We ran r²SCAN+rVV10 on Ba₂CdSbP (P2₁/m) and found that its energy above hull is 26 meV/atom, its cohesive energy is 3.48 eV/atom, its density is 5.06 g/cm³ and its formation energy with spin-orbit coupling is -1.057 eV/atom.
We ran r2SCAN on PdIn6Ga2O8 (Fm-3m) and found that its bulk modulus is 139 GPa.
When Fe₅NiPt₆ (Cmmm) is calculated with r2SCAN, the sizes of spin moments (with spin-orbit coupling, Ni) is 0.92 μB, the sizes of spin moments (with spin-orbit coupling, Pt) is 0.44 μB and the net spin moment (with spin-orbit coupling) is 19.72 μB per formula unit.
We ran r²SCAN+rVV10 on hafnium silicon telluride (P4/nmm) and found that its spin polarisation of the current, negative for the minority spin is 0.00 %, its root-mean-square Fermi velocity is 7.64 10⁵ m/s, its lowest plasma frequency of any direction is 1.25 eV, its resistivity times mean free path is 29.4 10⁻¹⁶ Ω m², its resistivity times mean free path, along the best axis is 20.9 10⁻¹⁶ Ω m² and its resistivity times mean free path, along the worst axis is 159.2 10⁻¹⁶ Ω m².
We ran r²SCAN+U on ZrTi₂O₅ (P2₁/c) and found that its formation energy is -3.38 eV per atom.
We ran r2SCAN on LaAuAl₄Si₂ (R-3m) and found that its mean interband ε2 from 800 to 2500 nm is 17.
We ran r2SCAN on La₃Ir₂Si₂ (Cmcm) and found that its states at Fermi level with spin-orbit coupling is 0.61 per eV per atom and its cohesive energy with spin-orbit coupling is 5.76 eV/atom.
We ran r2SCAN on a (0 1 0)-oriented LaMgFe₂Al₇ surface (Pbam) (Al-terminated, with LaAl₂ beneath) and found that its moment within spheres of topmost atoms (Fe) is 1.65 μB.
When SrNi4C2 (Cmmm) is calculated with r2SCAN, the states at the Fermi level per eV per atom of its element (Sr 4d) is 0.14, the states at the Fermi level per eV per atom of its element (Ni 3d) is 0.38 and the states at the Fermi level per eV per atom of its element (C 2p) is 0.28.
When Ca₄AsNTe (Cmcm) is calculated with r²SCAN+rVV10, the quadrupole coupling size (N) is 0.908 MHz, the highest NQR line (N) is 0.702 MHz, the field gradient Vzz (Te) is -6.02 ×10²¹ V/m² and the field gradient's asymmetry (Te) is 0.26.
We ran r²SCAN + SOC on InS (R3m) and found that its undoped Seebeck coefficient with scattering by density of states (900 K) is -671 μV/K.
When NbN(10-10) (P-6m2) on a Ca₂SnO₄(111) (Pbam) substrate is calculated with r²SCAN+rVV10, the shortest distance across is 1.90 Å and the interface dipole is 2.65 eV.
We ran r2SCAN on Cu₂HfTe₂S (C2/m) and found that its formation energy is -0.72 eV per atom.
When Ta4NbMo3 (Pmmm) is calculated with r2SCAN, the interband ε2 (3 eV) is 19 and the interband ε2 (5 eV) is 18.
When Ba₅ZrN₄F₂ (Amm2) is calculated with r2SCAN, the calculated least direct gap is 1.31 eV.
We ran r²SCAN+rVV10 on Y₂Ti₂O₅Te₂ (I4/mmm) (at 300 K) and found that its median free path (heat carriers) is 36 nm, its median speed (heat carriers) is 2.5 km/s and its median lifetime (heat carriers) is 13 ps.